[PBEsol] Nb4Zn3Ga6Si3 (Pmm2): unit-cell volume (16 atoms) = 238.4 Å³, volume per atom = 14.90 Å³